Computed values

2H-LiNbS$_2$, p-type carriers / HSE06 + spin-orbit coupling / Seebeck coefficient at 900 K (doping 1e+18 per cm³) 549 μV/K / Seebeck coefficient at 900 K (doping 1e+19 per cm³) 367 μV/K / Seebeck coefficient at 900 K (doping 1e+20 per cm³) 187 μV/K / Seebeck coefficient at 900 K (doping 1e+21 per cm³) 92 μV/K
As$_4$Hf$_2$NiPd$_3$Zr (space group Pm), p-type carriers / HSE06 + spin-orbit coupling / Seebeck coefficient at 900 K (doping 1e+18 per cm³) -4 μV/K / Seebeck coefficient at 900 K (doping 1e+19 per cm³) -4 μV/K / Seebeck coefficient at 900 K (doping 1e+20 per cm³) 2 μV/K / Seebeck coefficient at 900 K (doping 1e+21 per cm³) 32 μV/K
KNaSe (space group Pnma), electron transport / HSE06 + spin-orbit coupling / Seebeck coefficient at 900 K (doping 1e+18 per cm³) -462 μV/K / Seebeck coefficient at 900 K (doping 1e+19 per cm³) -268 μV/K / Seebeck coefficient at 900 K (doping 1e+20 per cm³) -104 μV/K
RuBi4I2 (space group I4/m), holes / r2SCAN + spin-orbit coupling (remark: The undoped crystal's own electrons and holes change the coefficient by 10 μV/K or more up to 10¹⁹ per cm³ at 600 K and up to 10²⁰ at 900 K, and the second set's often at heavier doping and lower temperature too. Those values, of which some even have their sign reversed, hang on the gap, and on giving electrons and holes the same relaxation time. r2SCAN usually makes a gap too narrow. HSE06 gives these bands a gap of 0.83 eV) / Seebeck coefficient at 900 K (doping 1e+18 per cm³) -298 μV/K / Seebeck coefficient at 900 K (doping 1e+19 per cm³) -202 μV/K / Seebeck coefficient at 900 K (doping 1e+20 per cm³) 302 μV/K / Seebeck coefficient at 900 K (doping 1e+21 per cm³) 178 μV/K
D022 Al$_3$V, electron transport / r2SCAN + spin-orbit coupling (remark: The undoped crystal's own electrons and holes change the coefficient by 10 μV/K or more up to 10²⁰ per cm³ at 300 K, up to 10²¹ at 600 K and up to 10²¹ at 900 K, and the second set's often at heavier doping and lower temperature too. Those values, of which some even have their sign reversed, hang on the overlap, and on giving electrons and holes the same relaxation time. HSE06 gives these bands no gap) / Seebeck coefficient at 900 K (doping 1e+18 per cm³) 5 μV/K / Seebeck coefficient at 900 K (doping 1e+19 per cm³) 4 μV/K / Seebeck coefficient at 900 K (doping 1e+20 per cm³) -1 μV/K / Seebeck coefficient at 900 K (doping 1e+21 per cm³) -42 μV/K
tetragonal AgTe$_2$Tm, p-type carriers / r2SCAN + spin-orbit coupling (remark: The undoped crystal's own electrons and holes change the coefficient by 10 μV/K or more up to 10¹⁸ per cm³ at 900 K, and the second set's often at heavier doping and lower temperature too. Those values hang on the gap, and on giving electrons and holes the same relaxation time. r2SCAN usually makes a gap too narrow. In the DFT code and without spin-orbit coupling, HSE06 gives these bands a gap of 1.40 eV) / Seebeck coefficient at 900 K (doping 1e+18 per cm³) 580 μV/K / Seebeck coefficient at 900 K (doping 1e+19 per cm³) 414 μV/K / Seebeck coefficient at 900 K (doping 1e+20 per cm³) 233 μV/K / Seebeck coefficient at 900 K (doping 1e+21 per cm³) 107 μV/K
OsSbTe (space group P2$_1$/c), p-type carriers / HSE06 + spin-orbit coupling / Seebeck coefficient at 900 K (doping 1e+18 per cm³) 745 μV/K / Seebeck coefficient at 900 K (doping 1e+19 per cm³) 557 μV/K / Seebeck coefficient at 900 K (doping 1e+20 per cm³) 361 μV/K / Seebeck coefficient at 900 K (doping 1e+21 per cm³) 172 μV/K
layered lithium cobaltate (space group R3̄m), holes / HSE06 + spin-orbit coupling / Seebeck coefficient at 900 K (doping 1e+18 per cm³) 878 μV/K / Seebeck coefficient at 900 K (doping 1e+19 per cm³) 680 μV/K / Seebeck coefficient at 900 K (doping 1e+20 per cm³) 481 μV/K / Seebeck coefficient at 900 K (doping 1e+21 per cm³) 283 μV/K
Ag$_2$HgS$_3$SnTe (space group Cm), p-type carriers / r2SCAN + spin-orbit coupling (remark: The undoped crystal's own electrons and holes change the coefficient by 10 μV/K or more up to 10¹⁹ per cm³ at 300 K, up to 10²⁰ at 600 K and up to 10²⁰ at 900 K, and the second set's often at heavier doping and lower temperature too. Those values, of which some even have their sign reversed, hang on the gap, and on giving electrons and holes the same relaxation time. r2SCAN usually makes a gap too narrow. HSE06 gives these bands a gap of 0.66 eV) / Seebeck coefficient at 900 K (doping 1e+18 per cm³) -58 μV/K / Seebeck coefficient at 900 K (doping 1e+19 per cm³) -18 μV/K / Seebeck coefficient at 900 K (doping 1e+20 per cm³) 226 μV/K / Seebeck coefficient at 900 K (doping 1e+21 per cm³) 130 μV/K
Ca2TiO4 (space group Fddd), electrons / r2SCAN + spin-orbit coupling / Seebeck coefficient at 900 K (doping 1e+18 per cm³) -594 μV/K / Seebeck coefficient at 900 K (doping 1e+19 per cm³) -396 μV/K / Seebeck coefficient at 900 K (doping 1e+20 per cm³) -208 μV/K / Seebeck coefficient at 900 K (doping 1e+21 per cm³) -69 μV/K
RbVO$_2$(SeO$_4$)·3H$_2$O (space group P2$_1$), p-type carriers / HSE06 + spin-orbit coupling (remark: The holes are so heavy that they may hop rather than move in bands, which the calculation assumes) / Seebeck coefficient at 900 K (doping 1e+18 per cm³) 799 μV/K / Seebeck coefficient at 900 K (doping 1e+19 per cm³) 601 μV/K / Seebeck coefficient at 900 K (doping 1e+20 per cm³) 402 μV/K / Seebeck coefficient at 900 K (doping 1e+21 per cm³) 200 μV/K
TiCoP (space group Pnma), holes / r2SCAN + spin-orbit coupling (remark: The undoped crystal's own electrons and holes change the coefficient by 10 μV/K or more up to 10²¹ per cm³ at 300 K, up to 10²¹ at 600 K and up to 10²¹ at 900 K, and the second set's often at heavier doping and lower temperature too. Those values, of which some even have their sign reversed, hang on the overlap, and on giving electrons and holes the same relaxation time. r2SCAN can close a real gap. HSE06 gives these bands no gap) / Seebeck coefficient at 900 K (doping 1e+18 per cm³) -9 μV/K / Seebeck coefficient at 900 K (doping 1e+19 per cm³) -9 μV/K / Seebeck coefficient at 900 K (doping 1e+20 per cm³) -6 μV/K / Seebeck coefficient at 900 K (doping 1e+21 per cm³) 20 μV/K
Al$_2$GaO$_{12}$P$_3$ (space group C2), p-type carriers / HSE06 + spin-orbit coupling (remark: The holes are so heavy that they may hop rather than move in bands, which the calculation assumes) / Seebeck coefficient at 900 K (doping 1e+18 per cm³) 874 μV/K / Seebeck coefficient at 900 K (doping 1e+19 per cm³) 675 μV/K / Seebeck coefficient at 900 K (doping 1e+20 per cm³) 477 μV/K / Seebeck coefficient at 900 K (doping 1e+21 per cm³) 279 μV/K
AgF$_5$Zn$_2$ (space group Cmcm), electron transport / r2SCAN + spin-orbit coupling / Seebeck coefficient at 900 K (doping 1e+18 per cm³) -539 μV/K / Seebeck coefficient at 900 K (doping 1e+19 per cm³) -343 μV/K / Seebeck coefficient at 900 K (doping 1e+20 per cm³) -160 μV/K
BiIrSe (space group P213), electrons / r2SCAN + spin-orbit coupling (remark: The undoped crystal's own electrons and holes change the coefficient by 10 μV/K or more up to 10¹⁸ per cm³ at 600 K and up to 10¹⁹ at 900 K, and the second set's often at heavier doping and lower temperature too. Those values hang on the gap, and on giving electrons and holes the same relaxation time. r2SCAN usually makes a gap too narrow. HSE06 gives these bands a gap of 1.00 eV) / Seebeck coefficient at 900 K (doping 1e+18 per cm³) -75 μV/K / Seebeck coefficient at 900 K (doping 1e+19 per cm³) -362 μV/K / Seebeck coefficient at 900 K (doping 1e+20 per cm³) -315 μV/K / Seebeck coefficient at 900 K (doping 1e+21 per cm³) -156 μV/K
Na$_8$O$_{18}$Si$_6$Sn (space group R-3m), p-type carriers / HSE06 + spin-orbit coupling (remark: The holes are so heavy that they may hop rather than move in bands, which the calculation assumes) / Seebeck coefficient at 900 K (doping 1e+18 per cm³) 879 μV/K / Seebeck coefficient at 900 K (doping 1e+19 per cm³) 681 μV/K / Seebeck coefficient at 900 K (doping 1e+20 per cm³) 482 μV/K / Seebeck coefficient at 900 K (doping 1e+21 per cm³) 283 μV/K